Calculated properties

K solute in Cu at 800 K by r2SCAN → free energy of segregation to grain boundaries -1.80 eV, segregation energy at the deepest site -1.99 eV, volume added per dissolved atom 16.7 Å³
Sr solute in Ni at 600 K by r2SCAN → free energy of segregation to grain boundaries -2.26 eV, segregation energy at the deepest site -2.46 eV, volume added per dissolved atom 16.3 Å³